Calculated properties

When RbGdTeS (space group Pmmn) is calculated with r2SCAN+rVV10, the net magnetisation is 0.00 μB per formula unit.

We ran r2SCAN on PrMgIn (space group P-62m) (remark: 4f moments left out) and found that its net magnetisation is 0.00 μB per formula unit.

When orthorhombic Ga3Co5GeSi (space group Cmcm, No. 63) is calculated with PBE (remark: another spin order may be lower), the net magnetisation is 0.94 μB per formula unit.

When Hf2CrN (space group P63/mmc) is calculated with HSE06 (remark: not the ground state), the net magnetisation is 2.83 μB per formula unit.

We ran SCAN on cubic FeLaSe3 (space group Pm-3m, No. 221) (remark: another spin order may be lower) and found that its net magnetisation is 3.38 μB per formula unit.

We ran r2SCAN on tetragonal Ag2BaSiS4 (space group I-42m, No. 121) and found that its net magnetisation is 0.00 μB per formula unit.

When Mg2CdTe3 (space group Cc) is calculated with r2SCAN, the net magnetisation is 0.00 μB per formula unit.

We ran r2SCAN+rVV10 on rhombohedral IrSr3 (space group R-3, No. 148) and found that its net magnetisation is 0.00 μB per formula unit.

When monoclinic Sb2S3 (space group P21, No. 4) is calculated with r2SCAN+rVV10, the net magnetisation is 0.00 μB per formula unit.

We ran PBEsol on monoclinic TaDyO4 (space group P2/c, No. 13) (remark: not the ground state) and found that its net magnetisation is 5.00 μB per formula unit.

When tetragonal AuLuRb2Br6 (space group I4/mmm, No. 139) is calculated with r2SCAN+rVV10, the net magnetisation is 0.00 μB per formula unit.

We ran r2SCAN on TlThN (space group P4/nmm) and found that its net magnetisation is 0.00 μB per formula unit.

We ran r2SCAN+U on monoclinic VMnO4 (space group P21/c, No. 14) and found that its net magnetisation is 4.00 μB per formula unit.

We ran r2SCAN+rVV10 on NaInTa2S4 (space group R-3m) and found that its net magnetisation is 0.00 μB per formula unit.

When orthorhombic Cd2MgO3 (space group Cmc21, No. 36) is calculated with r2SCAN, the net magnetisation is 0.00 μB per formula unit.

When rhombohedral RuNd6O12 (space group R-3, No. 148) is calculated with r2SCAN (remark: 4f moments left out), the net magnetisation is 2.00 μB per formula unit.

We ran r2SCAN on tetragonal SnCo2Fe4Si (space group P-4m2, No. 115) and found that its net magnetisation is 12.03 μB per formula unit.

When orthorhombic Ga5CrTi6 (space group Immm, No. 71) is calculated with r2SCAN, the net magnetisation is 1.64 μB per formula unit.

We ran LDA on monoclinic CoCuP2O7 (space group C2, No. 5) (remark: another spin order may be lower) and found that its net magnetisation is 4.00 μB per formula unit.

When monoclinic SrSO4·H2O (space group C2/c, No. 15) is calculated with r2SCAN+rVV10, the net magnetisation is 0.00 μB per formula unit.

We ran r2SCAN on hexagonal Gd2O2S (space group P-3m1, No. 164) (remark: other calculations of this phase find no net moment) and found that its net magnetisation is 14.0 μB per formula unit.

When tetragonal Y10C3Bi4 (space group I4/mmm, No. 139) is calculated with r2SCAN, the net magnetisation is 0.00 μB per formula unit.

We ran HSE06+D3 on orthorhombic BiCaO2Cl (space group Cmcm, No. 63) and found that its net magnetisation is 0.00 μB per formula unit.

We ran r2SCAN on monoclinic Ag5Ti3Sr (space group P21/m, No. 11) and found that its net magnetisation is 0.00 μB per formula unit.

We ran r2SCAN on AgCuMn2O4 (space group P63/mmc) (remark: another spin order may be lower) and found that its net magnetisation is 8.0 μB per formula unit.

When tetragonal Ni6FeSi (space group P4/mmm, No. 123) is calculated with r2SCAN, the net magnetisation is 6.18 μB per formula unit.

When Zr2O3(CO3) (space group P-1) is calculated with r2SCAN+rVV10, the net magnetisation is 0.00 μB per formula unit.

When hexagonal Co4Cr2P3 (space group P-6, No. 174) is calculated with r2SCAN (remark: the magnetic order is undecided), the net magnetisation is 0.00 μB per formula unit.

We ran r2SCAN on tetragonal Zr5Te4 (space group I4/m, No. 87) and found that its net magnetisation is 0.00 μB per formula unit.

We ran r2SCAN on monoclinic Mo3TiRb2O12 (space group C2, No. 5) and found that its net magnetisation is 0.00 μB per formula unit.

When tetragonal NiMnTiSb (space group P4/nmm, No. 129) is calculated with r2SCAN+rVV10 (remark: the magnetic order is undecided), the net magnetisation is 2.14 μB per formula unit.

We ran HSE06 on tetragonal PtDySi3 (space group I4mm, No. 107) (remark: another spin order may be lower) and found that its net magnetisation is 4.99 μB per formula unit.